Computed values

Rb<sub>3</sub>BaZn<sub>2</sub>F<sub>9</sub> in P-3m1, trigonal by r2SCAN meta-GGA => volume of the unit cell 256.4 Å³, number of atoms in the cell 15, volume per atom 17.09 Å³
chalcopyrite-type zinc tin antimonide by GGA-PBEsol => unit cell volume 496.5 Å³, number of formula units Z 4, volume per atom 31.03 Å³
YGaScN<sub>3</sub> in Cm, monoclinic by GGA-PBEsol => volume of the unit cell (Z = 4) 336.8 Å³
SnIn<sub>2</sub>Se<sub>2</sub>Te<sub>2</sub> in I-4m2, tetragonal by MACE-MPA-0 (machine-learned potential) => conventional cell volume (14 atoms) 421.9 Å³